1. YHIBr [R3m]: r2SCAN+rVV10 volume 24.3 Å^3/atom